DFT results

[PBEsol] ordered Mg0.25Cd0.25Zn0.5Se0.25S0.75 (space group Cm, no. 8): conventional cell volume = 353.4 Å³, number of atoms in the cell = 16
[r²SCAN+rVV10] Zr2Ta2MoC5 (space group Imm2, no. 44): conventional cell volume (20 atoms) = 231.5 Å³
[r²SCAN+U] RbFeSi2O6 (space group P1, no. 1): conventional cell volume = 315.0 Å³, number of atoms in the cell = 20
[r2SCAN] Au2Ga2SiO4 (space group P21/c): conventional cell volume (72 atoms) = 1057 Å³
[AM05] VSi (space group P2_13, no. 198): conventional cell volume (8 atoms) = 103.0 Å³, volume per atom = 12.87 Å³
[r2SCAN] SrMnAsF (space group P4/nmm, no. 129): conventional cell volume = 155.1 Å³, number of atoms in the cell = 8, volume per atom = 19.39 Å³
[r2SCAN] Rh3Ni3Cu2Al8 (space group P4/mmm, no. 123): conventional cell volume = 202.0 Å³, number of atoms in the cell = 16, volume per atom = 12.62 Å³
[r2SCAN] Sr2ZnF6 (space group I4/mmm, no. 139): conventional cell volume = 245.3 Å³, number of formula units Z = 2
[r2SCAN] V4P3S (space group P6_3/mmc, no. 194): conventional cell volume (Z = 2) = 226.7 Å³, volume per atom = 14.17 Å³
[r2SCAN] SrCaPb2Te4 (space group P4/mmm): conventional cell volume = 280.9 Å³, number of atoms in the cell = 8
[PET-OMat-S (machine-learned potential)] diantimony tritelluride (space group I4_1md, no. 109): conventional cell volume = 765.3 Å³, number of atoms in the cell = 20, volume per atom = 38.27 Å³
[r2SCAN] Ca24MnRu5O36 (space group P-3): conventional cell volume (66 atoms) = 832.3 Å³
[HSE06] RbScO2 (space group P6_3/mmc, no. 194): conventional cell volume = 116.9 Å³, number of atoms in the cell = 8
[r²SCAN+rVV10] Ac5AgS4 (space group P4/mmm, no. 123): conventional cell volume (Z = 2) = 587.2 Å³, volume per atom = 29.36 Å³
[PBEsol] Sr2SnTiO6 (space group I4/m, no. 87): conventional cell volume (Z = 2) = 249.6 Å³, volume per atom = 12.48 Å³
[PBEsol] La2Hf (space group Immm, no. 71): conventional cell volume (Z = 2) = 170.6 Å³
[r2SCAN] Gd2CuBi2 (space group P6_3mc, no. 186): conventional cell volume = 270.5 Å³, number of atoms in the cell = 10
[HSE06] ScCuTe2 (space group P-42_1m, no. 113): conventional cell volume = 201.6 Å³, number of atoms in the cell = 8, volume per atom = 25.21 Å³
[MACE-MPA-0 (machine-learned potential)] Ni2Cu3Pt3Al2 (space group Pm): conventional cell volume (10 atoms) = 135.0 Å³
[r²SCAN+rVV10] HfTaTl5Te (space group P4/nmm, no. 129): conventional cell volume = 424.0 Å³, number of atoms in the cell = 16
[r²SCAN+rVV10] Pb6CdTe7 (space group R-3, no. 148): conventional cell volume (hexagonal axes) = 1394 Å³, number of atoms in the cell = 42
[HSE06] ZrPdAg (space group I4mm, no. 107): conventional cell volume = 107.8 Å³, number of formula units Z = 2
[PET-MAD-S 1.6 (machine-learned potential)] GeSi3C6 (space group Cm): conventional cell volume = 194.8 Å³, number of atoms in the cell = 20, volume per atom = 9.738 Å³
[HSE06] Hf2IrCu (space group Fm-3m): conventional cell volume = 276.9 Å³, number of atoms in the cell = 16